First-principles data

K2NiWO2(PO4)2 [P41212] by r2SCAN+U → enthalpy of formation -2.35 eV/atom
monoclinic SrLa$_2$WO$_7$ [P2$_1$/c], holes in the valence band by r2SCAN with spin–orbit coupling (remark: The holes are so heavy that they may hop rather than move in bands, which the calculation assumes) → 900 K Seebeck coefficient when doped to 1e+18 carriers per cubic centimeter 815 μV K⁻¹, 900 K Seebeck coefficient when doped to 1e+19 carriers per cubic centimeter 617 μV K⁻¹, 900 K Seebeck coefficient when doped to 1e+20 carriers per cubic centimeter 418 μV K⁻¹, 900 K Seebeck coefficient when doped to 1e+21 carriers per cubic centimeter 220 μV K⁻¹
alpha-BaZn$_2$As$_2$, C$_{As}$, crystallographic site 4c, frac. coords. [0.35, 0.25, 0.04] by HSE → trap level E$_t$ − E$_v$ (-/0) 0.00 eV, trap depth E$_c$ − E$_t$ (-/0) 0.78 eV
epsilon-gallium(II) selenide, Na$_{Ga}$ (site 1 of 2), site fraction 1/16 by r2SCAN+D3(BJ)-ATM → ΔE$_{sub}$ 0.85 eV
D0a TaNi$_3$ by r²SCAN → one-dimensional rms displacement of Ta atoms at 298 K 0.059 Å, one-dimensional rms displacement of Ni atoms at 298 K 0.066 Å
C6H6CdINO3 [P-1] by r2SCAN+rVV10 → K$_0$ 17 GPa
tetragonal FrK$_2$CrO$_4$ [I-42m] by r2SCAN+U → electron effective mass 2.70 m_0
monoclinic lanthanum lutetium oxide [P2/c] by HISS → calculated band-gap energy 5.99 eV [measured: LaLuO3 (perovskite, Pnma): optical gap 5.6 eV]
cubic ZrCuIn [F-43m] by r²SCAN → avg. Bader charge (Zr) 1.51 e, avg. Bader charge (Cu) -1.14 e, avg. Bader charge (In) -0.37 e
Mg3Zr3N [Fd-3m] by r²SCAN → logarithmic volume derivative of the magnetic moment 0.38, B 96.1 GPa
monoclinic Cu$_2$C$_5$NH$_4$SCl [Pc] by r²SCAN → H–C nearest-neighbor distance 1.08 Å, N–C nearest-neighbor distance 1.34 Å, distance between nearest carbon atoms 1.38 Å, C–S nearest-neighbor distance 1.77 Å, N–Cu nearest-neighbor distance 1.98 Å, Cu–S nearest-neighbor distance 2.18 Å
Ni3Pt12Zn [P4/mmm] by r²SCAN → Ni–Pt nearest-neighbor distance 2.72 Å, distance between nearest platinum atoms 2.72 Å, Pt–Zn nearest-neighbor distance 2.73 Å
triclinic NiIrO$_3$ [P-1] by r2SCAN+U → maximum magnetic moment on an individual atom 1.63 μB, volume magnetization μ$_{0M}$ 0.00 T
rhombohedral GeAs$_2$STe$_3$ [R3m] by r2SCAN+rVV10 → ρ$_{calc}$ 5.783 g/cc, nearest-neighbor distance averaged over all atoms 2.761 Å, a-axis length 3.968 Å, c 40.26 Å, mean As-site bond distance (CN = 6) 2.775 Å
rhombohedral GaSiTe [R-3m] by r2SCAN+rVV10 → energy separation ΔE to the next valence band 0.72 eV
Ba3SnN [P63/mmc], (21-30) surface by r2SCAN+rVV10 → E$_{vac}$ − E$_F$ 2.43 eV
hexagonal Sc$_2$Mg$_3$Sn$_3$ [P6$_3$/mcm] by r²SCAN → enthalpy of formation -0.43 eV/atom
tetragonal GaB$_4$As$_5$ [I-4m2], H$_{i}$ by r2SCAN+rVV10, against HSE06's band edges → deepest defect transition level, from the nearer of the VBM and CBM 0.08 eV, donor ionization energy 1.00 eV, acceptor ionization energy 0.08 eV
gallium(III) antimonide, shear strain of +3.6% between the [001] and [110] directions by HSE → calculated band-gap energy 0.66 eV [measured: unstrained GaSb (zincblende, F-43m): band gap 0.75 eV (300 K)]
triclinic Mg$_4$TiN$_4$ [P-1], O$_{N}$, atomic position 2i: 0.34, 0.32, 0.53 by HSE (remark: further charges may be stable) → trap level E$_t$ − E$_v$ (0/+) 2.74 eV, trap depth E$_c$ − E$_t$ (0/+) 0.04 eV
pyrite-type CdS$_2$ [Pa-3], at a temperature of 300 K by r²SCAN → lattice thermal conductivity κ$_L$ 2.8 W/m-K, k$_L$ (no isotope scattering) 2.9 W/m-K, lattice thermal conductivity at a grain size of 100 nm 1.8 W/m-K, phononic thermal diffusivity 1.6 mm²/s, C$_V$/V 1.77 MJ/(m³ K), heat-capacity-weighted relative anharmonic linewidth (% of phonon frequency) 4.6
orthorhombic ScTiN [Pnma] by r²SCAN → K$_0$ 129 GPa
cubic ThFe$_4$As$_{12}$ [Im-3] by r²SCAN → avg. Bader charge (Th) 1.92 e, avg. Bader charge (Fe) 0.21 e, avg. Bader charge (As) -0.23 e
rhombohedral TiVO$_3$ [R3c] by r2SCAN+U shifted to the HSE06 gap → long-wavelength refractive index 2.99, high-frequency relative permittivity 8.97, refractive index at 589 nm 3.43, long-wavelength Δn 0.089, birefringence at 589 nm 0.352, direct absorption onset at α = 1 μm⁻¹ 1.67 eV
rhombohedral VSiF$_6$ [R-3] by HSE → calculated minimum vertical gap between the valence and conduction bands 5.06 eV
monoclinic IrPSeS$_3$ [C2/m] by r2SCAN+rVV10 → electron effective mass 0.92 m_0
cubic CrAu$_3$ [Pm-3m], (001)-plane biaxial strain: +1% by GGA-PBEsol → net spin moment 1.12 μB/atom
monoclinic V$_3$OF$_{11}$ [P2$_1$] by r2SCAN+U+rVV10 → 3d-projected electron count per V site in the occupied bands 2.7, occupied V 3d band centre relative to the VBM -4.22 eV, 2p-projected electron count per O site in the occupied bands 4.5, occupied O 2p band centre relative to the VBM -3.45 eV, 2p-projected electron count per F site in the occupied bands 5.5, occupied F 2p band centre relative to the VBM -3.90 eV
chalcopyrite CuGaSe2 [I-42d] by revTPSS → elastic tensor component C$_{33}$ 89.8 GPa, elastic tensor component C$_{44}$ 38.4 GPa, elastic tensor component C$_{66}$ 39.3 GPa
monoclinic Tl$_3$OF [P2$_1$/m] by r2SCAN+rVV10 → electron effective mass along the b axis 0.21 m_0, electron effective mass m$_e$* at 2° from c 0.60 m_0, conduction-band effective mass 2° off the bc-plane normal 4.1 m_0
trigonal CoPdNi$_4$ [P3m1], under uniaxial strain of +2.4% in the [11-20] direction by WC → net spin moment 0.76 μB/atom
LiAgSn2Cl6 [R3] by r2SCAN+rVV10 → electron effective mass m$_n$* (density of states) 4.3 m_0, effective density of states for electrons at T = 300 K 2.2e+20 cm^-3, splitting between the lowest and second-lowest conduction bands 0.26 eV, hole effective mass m$_h$* 5.8 m_0, hole density-of-states effective mass 12 m_0, N$_v$ at 300 K 1e+21 cm^-3